Simulation summary

When ThPtAl₆ (space group P4/mmm) is calculated with the bands' velocities (r2SCAN, with PBEsol's spin-orbit correction), the r2SCAN plasma energy including any spin-orbit correction is 3.44 eV.